Calculated properties

Cu1 S1 Sb1 Te1 [Pnma, orthorhombic] / HSE06 hybrid DFT / cell volume (Z = 4): 399.5 Å³
Al1 In3 O6 [R3, rhombohedral] / DFT-LDA / cell volume (hexagonal axes): 338.0 Å³ / number of formula units Z: 3
Cr9 Mo3 W1 [R3m, rhombohedral] / GGA-PBEsol / cell volume (hexagonal axes): 493.5 Å³ / number of atoms in the cell: 39 / volume per atom: 12.66 Å³
B1 Ga1 P2 [P-4m2, tetragonal] / optB88-vdW / cell volume: 65.31 Å³ / number of atoms in the cell: 4
Co2 K1 O8 P2 [R-3, rhombohedral] / r2SCAN meta-GGA / cell volume (hexagonal axes): 501.1 Å³ / number of formula units Z: 3 / volume per atom: 12.85 Å³
Pd3 Zn1 [R-3m, rhombohedral] / r2SCAN+SOC / cell volume (hexagonal axes): 174.2 Å³ / number of atoms in the cell: 12 / volume per atom: 14.52 Å³
N3 P1 Ti1 [C2/c, monoclinic] / r2SCAN meta-GGA / cell volume: 393.2 Å³ / number of formula units Z: 8
Mg1 Zn1 [Pm-3m, cubic] / r2SCAN meta-GGA / cell volume: 34.72 Å³ / number of atoms in the cell: 2 / volume per atom: 17.36 Å³
Sn1 Th1 Zr1 [I4/mmm, tetragonal] / GGA-PBE / cell volume (Z = 4): 330.6 Å³
In4 La1 Y1 [F-43m, cubic] / PET-OMAD-S (machine-learned potential) / cell volume (24 atoms): 607.3 Å³
Al1 Ga1 Ge2 Nb3 Ta5 [P1, triclinic] / r2SCAN meta-GGA / cell volume: 202.8 Å³ / number of formula units Z: 1
N1 Pd1 V2 [R-3m, rhombohedral] / PET-OMat-S (machine-learned potential) / cell volume (hexagonal axes, 12 atoms): 142.1 Å³
Ni1 Si4 V1 [R-3m, rhombohedral] / GGA-PBE / cell volume (hexagonal axes, 18 atoms): 258.0 Å³
Al1 Ga1 P2 [P-4m2, tetragonal] / PET-MAD-S 1.6 (machine-learned potential) / cell volume: 163.1 Å³ / number of formula units Z: 2
Ge3 Si1 [P3m1, trigonal] / PET-MAD-S 1.6 (machine-learned potential) / cell volume: 88.53 Å³ / number of atoms in the cell: 4
Ni3 S4 Sn1 [P-43m, cubic] / PET-OMat-S (machine-learned potential) / cell volume: 140.4 Å³ / number of atoms in the cell: 8
WFe4NiAl4 [P4/nmm] / r2SCAN meta-GGA / cell volume: 235.4 Å³ / number of atoms in the cell: 20
beta-thallium tellurite / r2SCAN+rVV10 / cell volume (24 atoms): 472.1 Å³
Ge1 Li2 S2 Se2 Sr1 [C2, monoclinic] / SevenNet-l3i5 (machine-learned potential) / cell volume (16 atoms): 370.7 Å³
Al3 Ni1 Pt1 [P3m1, trigonal] / PET-OMat-S (machine-learned potential) / cell volume: 75.48 Å³ / number of atoms in the cell: 5
Ge1 Mn1 Nd1 [P4/nmm, tetragonal] / PET-OMat-S (machine-learned potential) (remark: not the ground state) / cell volume (6 atoms): 124.1 Å³
Hf1 Pt3 S3 Se5 [Pm, monoclinic] / HSE06+D3(BJ) / cell volume: 242.6 Å³ / number of atoms in the cell: 12
chalcopyrite silver indium telluride / r2SCAN+rVV10 / cell volume (16 atoms): 536.3 Å³ / volume per atom: 33.52 Å³
Cs10 Ge4 Pt3 [I-42m, tetragonal] / r2SCAN meta-GGA / cell volume (34 atoms): 1416 Å³